Simulation summary

Q: What does HSE06+D3(BJ) give for Sb4Se3 in R-3m?
A: The unit-cell volume (hexagonal axes, Z = 3) is 554.7 Å³.

Q: What does r²SCAN+U give for cubic VTcF₆ in Fm3̄m?
A: The unit cell volume is 499.8 Å³ and the number of atoms in the cell is 32.